At the PBE level, LaYO3 (space group P3m1) shows a unit-cell volume (5 atoms) of 76.10 Å³.